DFT results

Compound	Method	Remark	Result
Tb(0001) grown on TaTe₂(201̄)	r2SCAN+rVV10	-	ideal work of separation 2.44 J m⁻²; shortest film–substrate distance 3.02 Å; work function difference (Tb minus TaTe₂) -1.67 eV
Fe₃O₄(100) grown on cubic GeTe(100)	r2SCAN+rVV10	this method failed a lab check: work of separation	ideal work of separation 1.05 J m⁻²
Te(101̄0) grown on CdSnAs₂(110)	r2SCAN+rVV10	-	ideal work of separation 0.53 J m⁻²; shortest film–substrate distance 2.56 Å; interface dipole -0.32 eV
In(110) grown on VB(010)	r2SCAN+rVV10	-	ideal work of separation 3.04 J m⁻²; shortest film–substrate distance 2.66 Å; work function difference (In minus VB) 0.130 eV
P63mc GaN(10-10) on 4H SiC(10-10)	r2SCAN+rVV10	-	ideal work of separation 3.11 J m⁻²; shortest film–substrate distance 1.66 Å; interface dipole -0.47 eV
Li(110) grown on ThRh₃(111)	r2SCAN+rVV10	-	ideal work of separation 2.11 J m⁻²; shortest film–substrate distance 2.37 Å; work function difference (Li minus ThRh₃) -0.697 eV
TiSi₂(111) [Fddd] grown on TlBiTe₂(101̄4)	r2SCAN+rVV10	this method failed a lab check: work of separation	ideal work of separation 0.68 J m⁻²
Cu(111) grown on V₆C₅(0001)	r2SCAN+rVV10	-	ideal work of separation 4.04 J m⁻²; shortest film–substrate distance 1.94 Å; work function difference (Cu minus V₆C₅) -0.576 eV
Pt(110) grown on GaP(110)	r2SCAN+rVV10	this method failed a lab check: work of separation	ideal work of separation 3.05 J m⁻²
PtS₂(0001) grown on WS₂(0001)	r2SCAN+rVV10	-	ideal work of separation 0.30 J m⁻²; shortest film–substrate distance 3.36 Å; interface dipole 0.09 eV
PtSn(101̄0) grown on Rb₂Se(110)	r2SCAN+rVV10	this method failed a lab check: work of separation	ideal work of separation 1.01 J m⁻²